We ran r2SCAN+rVV10 on CsBrCl2 (R-3m) and found that its lowest optical phonon frequency is 68 1/cm, its highest phonon frequency at Γ with the non-analytical term correction is 312 1/cm, its combined spectral width of the hyperbolic regions is 120 1/cm and its ω_min of the polar optical modes is 68 1/cm.
We ran r2SCAN+rVV10 on IrNbO2Cl4 (C2/m) and found that its lowest optical phonon frequency is -131 1/cm and its highest phonon frequency at Γ with the non-analytical term correction is 937 1/cm.